At the HSE06 + SOC level, p-type carriers in antimony triselenide (space group Fdd2) shows a Seebeck coefficient α for a doping density of 1e+18/cm³ at 600 K of 361 μV/K, a Seebeck coefficient α for a doping density of 1e+19/cm³ at 600 K of 344 μV/K, a Seebeck coefficient α for a doping density of 1e+20/cm³ at 600 K of 195 μV/K and a Seebeck coefficient α for a doping density of 1e+21/cm³ at 600 K of 87 μV/K. At the HSE06 + SOC level, conduction electrons in Li<sub>2</sub>CaTa<sub>2</sub>O<sub>7</sub> (space group Cmcm) shows a Seebeck coefficient α for a doping density of 1e+18/cm³ at 600 K of -594 μV/K, a Seebeck coefficient α for a doping density of 1e+19/cm³ at 600 K of -396 μV/K, a Seebeck coefficient α for a doping density of 1e+20/cm³ at 600 K of -205 μV/K and a Seebeck coefficient α for a doping density of 1e+21/cm³ at 600 K of -48 μV/K.